| compound | space group | method | remark | result |
|---|---|---|---|---|
| CdMgS$_{2}$ | P$\bar{4}$m2 | r²SCAN | signs depend on the cell's orientation | ions' part of the Pockels coefficient (r51) -0.48 pm/V; ions' part of the Pockels coefficient (r13) -0.40 pm/V |
| PRhSe | P2$_{1}$3 | r²SCAN | signs depend on the cell's orientation | ions' part of the Pockels coefficient (r41) -0.15 pm/V |
| Cd3BeSe4 | P-43m | r²SCAN and r²SCAN+rVV10 | signs depend on the cell's orientation | ions' part of the Pockels coefficient (r41) -0.81 pm/V |
| Ba$_{2}$F$_{6}$OSn | Cc | r²SCAN | signs depend on the cell's orientation | ions' part of the Pockels coefficient (r31) 0.74 pm/V; ions' part of the Pockels coefficient (r62) -0.52 pm/V; ions' part of the Pockels coefficient (r21) -0.43 pm/V; ions' part of the Pockels coefficient (r23) 0.34 pm/V; ions' part of the Pockels coefficient (r33) 0.41 pm/V; ions' part of the Pockels coefficient (r51) -0.34 pm/V |
| Cs$_{2}$S$_{3}$ | Cmc2$_{1}$ | r²SCAN and r²SCAN+rVV10 | signs depend on the cell's orientation | ions' part of the Pockels coefficient (r33) 0.26 pm/V; ions' part of the Pockels coefficient (r51) -0.32 pm/V; ions' part of the Pockels coefficient (r13) 0.25 pm/V; ions' part of the Pockels coefficient (r42) -0.81 pm/V; ions' part of the Pockels coefficient (r23) -0.05 pm/V |
| MgZrWO6 | P42nm | r²SCAN | signs depend on the cell's orientation | ions' part of the Pockels coefficient (r33) -7.55 pm/V; ions' part of the Pockels coefficient (r51) 2.13 pm/V; ions' part of the Pockels coefficient (r13) 1.94 pm/V |
| As$_{2}$BiS$_{4}$ | P1 | r²SCAN and r²SCAN+rVV10 | signs depend on the cell's orientation | ions' part of the Pockels coefficient (r22) -10.8 pm/V; ions' part of the Pockels coefficient (r33) -6.84 pm/V; ions' part of the Pockels coefficient (r42) -8.50 pm/V; ions' part of the Pockels coefficient (r51) -8.83 pm/V; ions' part of the Pockels coefficient (r11) 7.84 pm/V; ions' part of the Pockels coefficient (r43) 5.25 pm/V |
| B$_{3}$Ca$_{4}$KO$_{9}$ | Ama2 | r²SCAN | signs depend on the cell's orientation | ions' part of the Pockels coefficient (r42) 0.82 pm/V; ions' part of the Pockels coefficient (r51) -0.94 pm/V; ions' part of the Pockels coefficient (r13) -0.47 pm/V; ions' part of the Pockels coefficient (r23) 0.29 pm/V; ions' part of the Pockels coefficient (r33) -0.19 pm/V |